Computed values

## TaNbMoRh (P4mm, no. 99)
optB88-vdW results
unit cell volume: 65.91 Å³
number of atoms in the cell: 4

## FeCoAs (F-43m)
DFT-r2SCAN results
cell volume V: 165.6 Å³
number of formula units Z: 4

## NbWIrCu (Pmm2, no. 25)
DFT-PBEsol results
volume of the unit cell: 58.39 Å³
number of formula units Z: 1

## hafnium tetraiodide (C2/c, no. 15)
r²SCAN+rVV10 results
unit cell volume: 1614 Å³
number of atoms in the cell: 40

## spinel Er₂CdS₄
SCAN results
unit-cell volume (56 atoms): 1371 Å³

## PbHg₂SSe₂ (Cmc2₁, no. 36)
PET-MAD-S 1.6 (machine-learned potential) results
cell volume (Z = 4): 748.6 Å³
volume per atom: 31.19 Å³

## Cs₂HgGeTe₄ (I4̄2m, no. 121)
r²SCAN+rVV10 results
cell volume V (16 atoms): 604.6 Å³

## HfZr₂O (C2/c, no. 15)
DFT-r2SCAN results
volume of the unit cell: 282.4 Å³
number of formula units Z: 4

## tantalum nitride (P6₃/mmc, no. 194)
DFT-r2SCAN results
cell volume V (Z = 4): 85.44 Å³

## Y4AuHg3 (P4/mmm)
DFT-r2SCAN results
volume of the conventional unit cell: 198.5 Å³
number of atoms in the cell: 8

## Li₃Cd₂₀SbSe₂₄ (R3, no. 146)
r²SCAN+rVV10 results
unit cell volume (hexagonal axes): 4015 Å³
number of atoms in the cell: 144

## Na₂SrAsF (P4/mmm, no. 123)
DFT-r2SCAN results
cell volume V (5 atoms): 105.0 Å³

## CsZnSbSe₃ (P2₁/m, no. 11)
r²SCAN+rVV10 results
unit-cell volume: 383.2 Å³
number of formula units Z: 2

## Ba₃FeW₂O₁₂ (C2/c, no. 15)
DFT-r2SCAN results
volume of the unit cell: 1184 Å³
number of atoms in the cell: 72
volume per atom: 16.44 Å³

## CaRhIn₄ (Pmma, no. 51)
DFT-r2SCAN results
unit cell volume: 276.4 Å³
number of formula units Z: 2

## Mg₂PdB₂ (R3̄m, no. 166)
DFT-r2SCAN results
conventional cell volume (hexagonal axes, 15 atoms): 184.5 Å³
volume per atom: 12.30 Å³